DFT results

RhV4S8 (P-1) | HSE06 hybrid DFT | computed band gap: 0.90 eV
PbTi2O5 (#5) | r²SCAN+rVV10 | computed band gap: 2.63 eV
CdSiP2 chalcopyrite | HSE06 hybrid DFT | computed band gap: 2.01 eV [experiment: band gap 2.1 eV (chalcopyrite, 300 K)]
Zr2Sn2S7Se (#156) | GW (G₀W₀@r²SCAN) | computed band gap: 1.64 eV
Cd0.944Pb0.056Se (#186), random alloy | HSE06 hybrid DFT | computed band gap: 1.39 eV
CsSrCo2Br8 (#2) | HSE06 hybrid DFT | computed band gap: 1.01 eV
Na3Sr3AsSb2 (#189) | PBEsol+D3(BJ) | computed band gap: 0.90 eV
Ga7P2As3Sb2 (#160) | HSE06 hybrid DFT | computed band gap: 0.32 eV
LiCa2LaTe4 (#10) | HSE06 hybrid DFT | computed band gap: 1.47 eV
Al2TiO5 (#58), same cell size and shape as Al2SiO5 | r2SCAN meta-GGA | computed band gap: 4.34 eV
Pd3Ag4Au2 (#12) | r2SCAN meta-GGA | computed band gap: 0.00 eV
Ni2MnBr6 (#12) | r²SCAN+U+rVV10 | computed band gap: 2.16 eV
BeMn3Te4 (#115) | B1WC | computed band gap: 2.43 eV
TiVS4 (#12) | HSE06 hybrid DFT | computed band gap: 0.00 eV
BAlAs2 (#25), -3% (001) biaxial strain | DD-RSH-CAM | computed band gap: 0.85 eV
Fe5Ni (#123), uniaxial [001] strain of -1.5% | HISS (remark: not the ground state) | computed band gap: 0.00 eV